We ran HSE06+BSE on CaLa2O4 [Fd-3m] (remark: doubtful) and found that its binding energy Eb of the lowest-energy direct exciton is 0.586 eV and its BSE refractive index at 589 nm is 2.004. We ran r²SCAN on the (110) surface of Ba2YNbO6 [Fm-3m] (ending in 2 O over Ba2YNbO2, from the bulk band edges) and found that its surface ionization energy is 5.89 eV. When IrAs3 [Im-3] is calculated with r²SCAN, the bulk modulus is 143 GPa. In experiments on it, the bulk modulus is 150 GPa (skutterudite). When ML antimonene on an Ag(110) electrode is calculated with r²SCAN+rVV10, the energy per unit area to separate the interface into unrelaxed slabs is 0.913 J/m^2, the monolayer–substrate separation is 2.39 Å, the work function Φ of the contact is 4.19 eV and the sheet-induced vacuum level shift is -0.0679 eV. We ran r²SCAN+rVV10 on CsCaScBr6 [P312] and found that its E_form is -2.09 eV/atom. When MgTi4O8 [P1] is calculated with r²SCAN+U and HSE06 (remark: signs depend on the cell's orientation), the piezoelectric strain coefficient d11 is -4.8 pC/N, the piezoelectric strain coefficient d12 is 13.9 pC/N, the piezoelectric strain coefficient d13 is -8.4 pC/N, the piezoelectric strain coefficient d14 is 10.3 pC/N, the piezoelectric strain coefficient d15 is 0.2 pC/N and the piezoelectric strain coefficient d16 is -21.6 pC/N. When TlPuSe2 [R-3m, #166] is calculated with r²SCAN+rVV10, the magnitude of the spin contribution to the plutonium magnetic moment in the presence of SOC is 4.65 μB. When L12-ordered Au3Cu (-2% isotropic strain within the (110) plane) is calculated with r²SCAN (remark: doubtful), the electronic density of states near the Fermi level (within about 0.2 eV) is 0.290 states/eV per atom and the Fermi velocity averaged over the Fermi surface is 9.091 10⁵ m/s. We ran r²SCAN with HSE06 band edges on arsenic at an interstitial site in Al7BN8 [Cm, #8] (Δμ at the growth limit of lowest defect ΔHf) and found that its E_form at the VBM (q = +1) is 3.37 eV and its E_form at the VBM (q = 0) is 6.20 eV. We ran r²SCAN on Sr2VN3 [Cmce, #64] and found that its ⟨V_Bader⟩(Sr) is 17.7 Å3, its ⟨V_Bader⟩(V) is 7.9 Å3 and its ⟨V_Bader⟩(N) is 17.7 Å3. We ran r²SCAN+rVV10 shifted to the HSE06 gap on LiH2I [Cmcm, #63] and found that its long-wavelength index of refraction is 1.73, its ε∞ is 3.00, its index of refraction at 589 nm is 1.77, its birefringence Δn at long wavelengths is 0.068, its birefringence at 589 nm is 0.073 and its Abbe number is 30. We ran r²SCAN+U+rVV10 on ZnMnCl6 [P-31m, #162] and found that its magnitude of CQ(Mn) is 3.41 MHz, its highest zero-field quadrupole resonance frequency of the Mn nuclei is 1.02 MHz, its electric field gradient Vzz at Cl is 17.8 ×10²¹ V/m², its quadrupole asymmetry parameter for chlorine is 0.76, its magnitude of CQ(Cl) is 35.1 MHz and its highest zero-field quadrupole resonance frequency of the Cl nuclei is 19.2 MHz. When Rb2PbSeS [P2_1/m, #11] is calculated with r²SCAN+rVV10, the electron DOS mass mde is 1.8 m0, the NC (300 K) is 5.9e+19 cm^-3, the energy difference between the first and second conduction bands is 0.91 eV, the effective mass of holes is 1.1 m0, the hole density-of-states effective mass is 2.4 m0 and the effective DOS Nv (T = 300 K) is 9.1e+19 cm^-3. When MgCdPu2O8 [Cmmm, #65] is calculated with r²SCAN+U, the energy above the ground-state hull is 80 meV/atom and the crystallographic density Dx is 7.95 g/cm^3. We ran r²SCAN on V3MoS6 [P6322] and found that its electric field gradient Vzz at Mo is 7.68 ×10²¹ V/m², its quadrupole asymmetry parameter for molybdenum is 0.96, its magnitude of CQ(Mo) is 4.09 MHz, its highest zero-field quadrupole resonance frequency of the Mo nuclei is 1.09 MHz, its electric field gradient Vzz at S is 1.90 ×10²¹ V/m² and its quadrupole asymmetry parameter for sulfur is 0.31. We ran r²SCAN+rVV10 on amorphous boron silicon calcium oxide (B0.44Si0.39Ca0.17O1.61) (remark: a learned potential made the glass) and found that its mean Born charge of B is 2.20 e, its mean Born charge of Ca is 2.37 e, its mean Born charge of O is -1.62 e and its mean Born charge of Si is 3.20 e. We ran HSE06 on NaLiPd2F6 [R3] and found that its calculated band gap is 3.79 eV. When Hg2Zn2S3Te [R3m, #160] (+0.5% isotropic strain within the (11-20) plane) is calculated with PET-MAD-S 1.6 (machine-learned potential), the total energy per atom referenced to zero strain is 0.410 meV/atom and the direction-averaged in-plane stress σip (positive for tension) is 0.502 GPa. We ran r²SCAN on LuYO3 [P63/mmc] and found that its energy above the ground-state hull is 75 meV/atom, its cohesion energy is 7.18 eV/atom and its crystallographic density Dx is 7.08 g/cm^3. We ran r²SCAN+U+rVV10 shifted to the HSE06 gap on CsNaV2Cl8 [R-3, #148] and found that its optical absorption edge at 1 μm⁻¹ (direct transitions only) is 3.59 eV, its calculated absorption onset energy minus bandgap is 0.05 eV, its optical absorption edge at 10 μm⁻¹ (direct transitions only) is 3.69 eV, its direct absorption coefficient at 589 nm is 0.00 per μm and its ideal solar cell efficiency for a 0.5 μm thick absorber with direct absorption only is 0.9 %. We ran r²SCAN on BaPd4BiP2 [P4/mmm, #123] and found that its cell volume per atom is 21.4 Å³/atom. When the (11-22) WAlSi surface [P3_212, #153] is calculated with LDA, the E_vac − EF is 4.78 eV. We ran r²SCAN on Hg3RuF6 [P-31m] and found that its average Bader charge of Hg is 0.35 e, its average Bader charge of Ru is 2.49 e and its average Bader charge of F is -0.59 e. When Cs2Au3Sb4 [Fmmm, #69] is calculated with r²SCAN+rVV10, the C_abs/V of a small sphere in water (400–700 nm) is 12 μm²/μm³ and the C_abs/V of a small sphere in water (700–1350 nm) is 5.7 μm²/μm³. We ran r²SCAN on HfWTc2 [Fm-3m] and found that its E_form is -0.38 eV/atom. When MnHfF6 [R-3, #148] is calculated with HSE06, the min. optical phonon freq. at Γ (imag. as negative) is 27.43 1/cm. When TiHfPt2Se8 [P2/m, #10] is calculated with LDA (remark: doubtful: it includes the strain energy of another functional's geometry), the mixing enthalpy with respect to P2/m TiPt3Se8 and P2/m TiHf3Se8 is 55.89 meV/atom. When NbGa2 [Pnma] is calculated with r²SCAN, the rigidity modulus is 88.8 GPa, the elastic modulus (E) is 221 GPa, the Poisson's ratio (μ) is 0.24, the crystallographic density Dx is 8.01 g/cm^3, the bulk modulus (K) is 142 GPa and the universal anisotropy index A^U is 0.14. We ran r²SCAN+rVV10 and r²SCAN on Mg2Ga2Te2S3 [P-3m1, #164] and found that its electron polaron coupling constant α is 0.821, its electron polaron binding energy Ep is 28 meV, its electron-polaron mass m_pol is 0.35 m0, its hole–LO-phonon Fröhlich coupling αh is 1.08, its hole-polaron binding energy Eb is 37 meV and its hole effective mass including the polaron correction is 0.83 m0. We ran r²SCAN on YScPtAg [P4mm, #99] and found that its density of states at the Fermi energy including spin-orbit interaction is 0.74 per eV per atom. We ran r²SCAN+rVV10 with HSE06 band edges on Fm-3m Na2Te(110) on top of F-43m BN(110) and found that its barrier height for holes going from the film to the substrate is 1.72 eV and its barrier height for electrons going from the substrate to the film is -1.35 eV. When a selenium vacancy in Ga2GeSe [I-42d, #122] is calculated with r²SCAN with HSE06 band edges (remark: further charges may be stable), the no-phonon line energy for hole trapping by the defect in charge state +1 is 0.61 eV, the relaxation energy E_rel (hole capture, initial charge +1) is 0.41 eV, the average phonon energy ⟨ħω⟩ for hole trapping at a defect of charge +1 is 14 meV, the lower limit on the Huang–Rhys factor for hole capture by a center of charge +1 is 30.3 and the classical hole capture barrier (q = +1) is 0.02 eV.